First-principles data

The (001) surface of LiNb14O15 [Pmmm] was studied in RPBE, where its RPBE-calculated nitrogen adsorption energy ΔE_N* equals -2.07 eV.

Within RPBE, a (001) slab of titanium aluminum germanide Ti2AlGe3 [Amm2, orthorhombic] is found to have a RPBE-calculated nitrogen adsorption energy ΔE_N* of -0.02 eV.

The (01-12) surface of Ti8C4O3 [R-3m] was studied in RPBE, where its RPBE-calculated nitrogen adsorption energy ΔE_N* equals -2.69 eV.